DFT results

RuMg in P-6m2, no. 187 by PBEsol -> volume 15 Å³/atom
MgAl2Se4 in R-3m, no. 166 by G0W0 from r2SCAN -> least direct gap by G0W0 from r2SCAN 2.88 eV, excess of the least direct gap over the band gap by G0W0 from r2SCAN 0.00 eV
potassium pentavanadate in P31m, no. 157 by HSE06 -> calculated band gap 3.5 eV
Mg5RhPt4 in P4/mmm, no. 123, spin-restricted by r2SCAN -> density 10.91 g/cm³, cohesive energy 4.49 eV/atom, states at Fermi level 0.23 per eV per atom
C15 LaNi2 by PBEsol, Reuss's bound at 300 K -> Reuss bulk modulus at 300 K by PBEsol 111 GPa
La2Ru3Si5 in Ibam, no. 72 by a learned potential, quasi-harmonic to first order, on a structure that the potential relaxed and DFT didn't -> mean linear thermal expansion at 300 K by a learned potential 8.2 10⁻⁶/K, mean linear thermal expansion from 300 to 1000 K by a learned potential 8.9 10⁻⁶/K, mean Grüneisen parameter at 300 K by a learned potential 1.75, thermal pressure coefficient at 300 K by a learned potential 3.78 MPa/K, thermal expansion along a at 300 K by a learned potential 7.9 10⁻⁶/K, thermal expansion along b at 300 K by a learned potential 3.5 10⁻⁶/K
rock-salt YAs in Fm-3m by HSE06 -> calculated band gap 0.0 eV
Hg2Ni2SF6 in Fd-3m by r2SCAN -> net moment 0.0 μB/atom
MnBi2Te4 in R-3m, no. 166, sheet, 1 ML by LDA -> cleavage energy 0.3 J/m2
La2Cu2Sb3As in P4mm, no. 99 by r2SCAN+rVV10 -> calculated band gap 0.0 eV
alpha-ThSi2-type lanthanum disilicide by phonons alone in r2SCAN, at 300 K -> mean free path of electrons at 300 K in r2SCAN 7.1 nm
Rb3RhH6 in P-3m1, no. 164 by r2SCAN -> energy of formation -0.4 eV/atom